First-principles data

Ce3Mn2N6 (I4/mmm) by HSE06 → calculated bandgap 0.51 eV
Ge<sub>2</sub>S<sub>3</sub>F (R3) by r2SCAN+rVV10 → calculated bandgap 0.26 eV
GaSnO<sub>2</sub>F (P4mm) by HSE06 → calculated bandgap 3.28 eV
KLaCr<sub>2</sub>O<sub>8</sub> (P2<sub>1</sub>/c) by HSE06 → calculated bandgap 4.09 eV
Pt<sub>6</sub>AuMn (Fm-3m) by HISS (remark: not the ground state) → calculated bandgap 0.00 eV
WFeB<sub>2</sub> (Amm2) by r2SCAN → calculated bandgap 0.00 eV
Y<sub>3</sub>GeSi<sub>4</sub> (Amm2) by HSE06 → calculated bandgap 0.00 eV
U2OsAl3 (P63/mmc) by HSE06 → calculated bandgap 0.00 eV
VRh8, (100) film, about 8 Å thick ({110} on the underlying cubic axes), with Ir for the outermost Rh by BEEF-vdW → calculated bandgap 0.00 eV
zinc-blende GaAs (F-43m) by HSE06 → calculated bandgap 1.28 eV [observed: band gap = 1.42 eV (cubic, direct)]
BiCrTiO6 (P42nm) by HSE06 → calculated bandgap 2.00 eV
Cs<sub>2</sub>Ag<sub>2</sub>ThS<sub>4</sub> (C2/m) by HSE06 → calculated bandgap 2.34 eV